Calculated properties

We ran r²SCAN on Sr5Si3 (space group I4/mcm, no. 140) and found that its reflectivity for light of wavelength 450 nm is 48 %, its reflectivity for light of wavelength 550 nm is 45 %, its reflectivity for light of wavelength 633 nm is 41 % and its reflectivity for light of wavelength 650 nm is 40 %.
We ran r²SCAN on Y2NiRh3Ga4 (space group P-4m2) and found that its ρλ along the worst axis is 23.6 ×10⁻¹⁶ Ω m².
We ran r2SCAN with HSE06 band edges on Li on Sr's site in Sr2GaGeN (space group P21/m) (site 2e at 0.2 0.25 0.97) and found that its acceptor level (0/−) above E_v is 0.01 eV and its acceptor level (0/−) below E_c is 0.49 eV.
When a (0001) slab of TlNbSe2 (space group P-6m2, no. 187) is calculated with r²SCAN, the E_surf is 0.19 J m-2.
When KLi2(OH)3 (space group P21/m, no. 11) is calculated with r2SCAN+rVV10, the d_NN(O–H) is 0.96 Å, the d_NN(Li–O) is 1.88 Å and the d_NN(K–O) is 2.78 Å.
When Cs3Rb2OsO6 (space group C2/m, no. 12) is calculated with r²SCAN, the saturation magnetisation μ_0M_s is 0.047 T.
When FeNi5Cu2 (space group I4/mmm, no. 139) is calculated with r²SCAN, the 3d-projected local density of states at the Fermi level per eV per iron atom is 0.31, the 3d-projected local density of states at the Fermi level per eV per nickel atom is 0.56 and the 3d-projected local density of states at the Fermi level per eV per copper atom is 0.17.
When C13H15N3O2S (space group P-1, no. 2) is calculated with r2SCAN+rVV10, the single-crystal elastic constant C45 is 2.0 GPa, the single-crystal elastic constant C46 is 2.1 GPa and the single-crystal elastic constant C56 is 0.9 GPa.
When Ba2AgAl3 (space group Cm, no. 8) is calculated with r²SCAN, the CIE 1976 lightness is 75, the color coordinate a* is -1, the b* (CIELAB color) is 2 and the chroma C* is 3.
We ran r²SCAN on HfTaNi4Si4 (space group Cmmm, no. 65) (5 GPa) and found that its minimum optical phonon frequency ω_min at the Γ point (imaginary modes negative) is 102.1 1/cm.
When amorphous Zn0.55Si0.3Ga0.15O1.375 is calculated with r2SCAN+rVV10 (remark: a learned potential made the glass; this method failed its lab check; its conductivities tend to be low), the Allen–Feldman thermal conductivity κ_AF at 300 K is 0.679 W m⁻¹ K⁻¹ and the heat diffusivity at 300 K is 0.287 mm²/s.
When InSnSbSe (space group R3m) is calculated with r2SCAN+SOC (remark: The undoped crystal's own electrons and holes change the coefficient by 10 μV/K or more up to 10²⁰ per cm³ at 300 K, up to 10²⁰ at 600 K and up to 10²¹ at 900 K, and the second set's often at heavier doping and lower temperature too. Those values hang on the overlap, and on giving electrons and holes the same relaxation time. r2SCAN can close a real gap. HSE06 gives these bands no gap), the intrinsic a-axis conductivity normalised by the relaxation time τ at 300 K is 27 ×10¹⁸ per Ω m s, the intrinsic a-axis conductivity normalised by the relaxation time τ at 600 K is 29 ×10¹⁸ per Ω m s, the intrinsic a-axis conductivity normalised by the relaxation time τ at 900 K is 33 ×10¹⁸ per Ω m s, the undoped electrical conductivity over relaxation time along the c axis at 300 K is 3.9 ×10¹⁸ per Ω m s, the undoped electrical conductivity over relaxation time along the c axis at 600 K is 4.0 ×10¹⁸ per Ω m s and the undoped electrical conductivity over relaxation time along the c axis at 900 K is 4.1 ×10¹⁸ per Ω m s.
When CsLiPuBr6 (space group P-31c, no. 163) is calculated with r2SCAN+U, the opposite-spin valence band edge below the VBM is 0.06 eV and the spin splitting between the conduction band edges is 1.19 eV.
We ran r2SCAN with HSE06 band edges on interstitial O in Sn2O(SO4) (space group P-421c) (in the growth that favours it most) and found that its defect formation energy ΔH_D,q (q = -1, E_F = E_V) is 3.53 eV and its defect formation energy ΔH_D,q (q = -2, E_F = E_V) is 5.86 eV.
When MnAlGe (space group Pnma, no. 62) (T = 600 K) is calculated with r²SCAN, the median mean free path of heat-carrying phonons is 6.3 nm, the median speed of heat-carrying phonons is 2.8 km s⁻¹ and the median τ of heat-carrying phonons is 2.1 ps.
When I4/mcm Ni2B(101) on P-6m2 WC(10-10) is calculated with r2SCAN+rVV10, the work of separation is 4.56 J m-2, the shortest interfacial contact distance is 1.65 Å and the work function of Ni2B minus that of WC is -0.511 eV.
When Mg6PdBi2 (space group P-62m, no. 189) is calculated with r²SCAN, the per-atom electron population of the occupied Pd(4d) states is 9.7, the Pd 4d-band center vs. E_F (occupied states) is -3.28 eV, the per-atom electron population of the occupied Bi(6s) states is 1.9, the Bi 6s-band center vs. E_F (occupied states) is -11.13 eV, the per-atom electron population of the occupied Bi(6p) states is 4.7 and the Bi 6p-band center vs. E_F (occupied states) is -2.65 eV.
We ran r2SCAN+rVV10 with HSE06 band edges on a La vacancy in La3ZnGaSe7 (space group P63, no. 173) (in the growth regime where the defect forms most readily) and found that its formation energy (E_F = E_g/2) is 1.57 eV.
When Mg3Pd7P2 (space group Cmmm, no. 65) is calculated with r²SCAN, the principal EFG component V_zz at the P site is -3.82 ×10²¹ V/m² and the electric field gradient asymmetry η at the phosphorus nucleus is 0.21.
We ran r²SCAN on Ni2CuAl (space group Cmmm, no. 65) and found that its computed E_gap is 0.00 eV.
When ordered Sc3In1.5Al0.5 (space group P21/m, no. 11) is calculated with r²SCAN, the total magnetic moment per atom is 0.00 μ_B/atom.
When C10H4O9Sr2 (space group C2/c, no. 15) is calculated with r2SCAN+SOC, the valence-band spin-splitting energy is 0.00 meV, the valence-band spin-splitting coefficient α is 0.00 eV Å, the spin splitting Δ_CB is 0.00 meV and the spin-splitting coefficient α_CB is 0.00 eV Å.
When a native Li interstitial in LiNbCl6 (space group R-3, no. 148) is calculated with r2SCAN+rVV10 with HSE06 band edges (remark: further charges may be stable; The perfect crystal gains by a distortion that a defect or a carrier set off in another calculation, so it is probably unstable at 0 K, and these numbers are for the undistorted form), the ZPL energy for hole capture by the 0 charge state is 2.42 eV, the E_rel (h⁺ capture at q = 0) is 0.56 eV, the average phonon energy for hole capture in charge state 0 is 41 meV, the lower bound on the Huang–Rhys factor S for hole capture in charge state 0 is 13.7, the classical nonradiative hole-trapping barrier (defect charge 0 before capture) is 1.55 eV and the luminescence peak if a centre of charge 0 captures a hole radiatively is 1.86 eV.
We ran r²SCAN on Sr2PdHfO6 (space group P21/c, no. 14) and found that its K_0 is 173 GPa.